Computed values

Formula & Space group & Theory & Direct-transition absorption onset at α = 1 × 10⁴ cm⁻¹ [eV] & Theoretical E$_{onset}$ − E$_g$ [eV] & Direct-transition absorption onset at α = 10 × 10⁴ cm⁻¹ [eV] & 589 nm absorption coefficient due to k-conserving transitions [per μm] & η$_{max}$ of an ideal 0.5 μm thick solar cell (direct transitions only) [%] \\
\hline
NaPb$_2$InCl$_6$ & R3 & r²SCAN+rVV10 shifted to the HSE06 gap & 3.46 & 0.04 & 3.58 & 0.00 & 1.4 \\